Computed values

Q: What does PET-OMat-S (machine-learned potential) give for Ce3Ni2O6 (I4/mmm)?
A: The unit cell volume is 289.4 Å³, the number of atoms in the cell is 22 and the volume per atom is 13.15 Å³.

Task: estimate the r²SCAN result for MoZr6Cl12 (#148).
Answer: unit cell volume (hexagonal axes, 57 atoms) 1474 Å³ and volume per atom 25.86 Å³

Q: What does r²SCAN give for SnInBr3 (#62)?
A: The volume of the conventional unit cell (Z = 4) is 691.6 Å³.

Task: estimate the r²SCAN result for Al8Fe3Mn (#136).
Answer: cell volume (Z = 4) 614.9 Å³

Task: estimate the PET-MAD-S 1.6 (machine-learned potential) result for B2NP (#160).
Answer: volume of the unit cell (hexagonal axes) 105.9 Å³, number of atoms in the cell 12 and volume per atom 8.829 Å³

Task: estimate the PBEsol result for L12 Co3Ta (#221).
Answer: cell volume 46.24 Å³ and number of formula units Z 1

Task: estimate the r2SCAN+rVV10 result for NpPdPbSe3 (#11).
Answer: volume of the conventional unit cell 307.7 Å³, number of formula units Z 2 and volume per atom 25.64 Å³

Task: estimate the LDA result for δ-titanium(III) nitride.
Answer: unit-cell volume 73.24 Å³ and number of atoms in the cell 8

Q: What does GFN1-xTB (tight binding) give for Ge2Si11C (Imm2)?
A: The unit cell volume (Z = 2) is 570.0 Å³.

Task: estimate the r²SCAN result for Ga5Au2Mg5 (#12).
Answer: cell volume V 453.6 Å³ and number of formula units Z 2

Task: estimate the HSE06 result for TiHfCN (#109).
Answer: unit cell volume 174.6 Å³ and number of atoms in the cell 16

Q: What does r2SCAN+U give for Cu2Ru3O8 (C2/m)?
A: The volume of the unit cell is 284.7 Å³, the number of formula units Z is 2 and the volume per atom is 10.95 Å³.

Task: estimate the PBEsol result for SrCuSeF (P4/nmm).
Answer: unit cell volume (Z = 2) 140.0 Å³

Q: What does HISS give for Ge4Si9C (#8)?
A: The unit cell volume (28 atoms) is 526.6 Å³.

Q: What does vdW-DF3-opt2 give for 2H-tantalum disulphide?
A: The volume of the conventional unit cell (6 atoms) is 113.6 Å³.

Q: What does r²SCAN give for BaTa2O6 (barium metatantalate) (#12)?
A: The unit cell volume (Z = 2) is 282.1 Å³.

Q: What does r²SCAN give for CuSc2Hf (#123)?
A: The cell volume (4 atoms) is 80.44 Å³.

Task: estimate the r²SCAN result for Hg2Mg4SeSTe4 (#5).
Answer: unit cell volume (24 atoms) 749.3 Å³

Q: What does PBE give for rock-salt silver monochloride?
A: The volume of the conventional unit cell (8 atoms) is 178.9 Å³.

Q: What does MACE-MPA-0 (machine-learned potential) give for SnTiCu2O6 (#146)?
A: The volume of the unit cell (hexagonal axes) is 334.8 Å³ and the number of formula units Z is 3.

Task: estimate the MACE-MPA-0 (machine-learned potential) result for ZnMgSi2O6 (#8).
Answer: conventional cell volume 217.3 Å³ and number of atoms in the cell 20

Task: estimate the PBE result for AuInS2 (P3m1).
Answer: cell volume (4 atoms) 105.4 Å³

Q: What does PBEsol give for ZrPo (P63/mmc)?
A: The unit cell volume (4 atoms) is 100.5 Å³.

Task: estimate the PBE result for HfSi4C3Ge2 (#119).
Answer: unit cell volume (Z = 2) 306.6 Å³ and volume per atom 15.33 Å³